First-principles data

Within r2SCAN meta-GGA, ZnZrN in Pbcm, No. 57 is found to have a total spin moment per formula unit of 0.00 μB.

EuGa4 in I4/mmm was studied in GGA-PBE, where its magnetic moment per formula unit equals 6.92 μB.